DFT results

stannite copper cadmium tin selenide (I-42m, No. 121) was studied in r²SCAN, where its unit-cell volume equals 393.0 Å³ and its number of atoms in the cell equals 16.

Within r²SCAN+U, CuFe2Nb3O12 (P-1, No. 2) is found to have a unit-cell volume of 479.5 Å³ and a number of atoms in the cell of 36.

Ta3RuRh2 (P4/mmm, No. 123) was studied in r²SCAN, where its unit-cell volume (Z = 1) equals 94.26 Å³.

Within rVV10, PtSe2 (platinum diselenide) (R-3m, No. 166) is found to have a unit-cell volume (hexagonal axes, Z = 6) of 407.0 Å³ and a volume per atom of 22.61 Å³.

Ca2BeN2 (I4/mmm, No. 139) was studied in r²SCAN, where its unit-cell volume (Z = 2) equals 145.3 Å³.

YGaN2 (I41/amd, No. 141) was studied in PBEsol, where its unit-cell volume equals 196.0 Å³ and its number of atoms in the cell equals 16.

Hf6Al2CN (C2/m, No. 12) was studied in PBEsol, where its unit-cell volume equals 333.1 Å³, its number of formula units Z equals 2 and its volume per atom equals 16.66 Å³.

Within r²SCAN, Co7Al (P-6m2, No. 187) is found to have a unit-cell volume of 87.52 Å³ and a number of atoms in the cell of 8.

Within PBEsol, BaLaPSe (R3m, No. 160) is found to have a unit-cell volume (hexagonal axes, 12 atoms) of 368.6 Å³ and a volume per atom of 30.72 Å³.

Within r²SCAN+rVV10, FrCeAuSe3 (Cmcm, No. 63) is found to have a unit-cell volume of 734.6 Å³ and a number of formula units Z of 4.

Sc3CoIn (P63/mmc, No. 194) was studied in PBEsol, where its unit-cell volume equals 203.2 Å³ and its number of formula units Z equals 2.

Sc2HfN (Immm, No. 71) was studied in rev-vdW-DF2, where its unit-cell volume equals 142.5 Å³ and its number of atoms in the cell equals 8.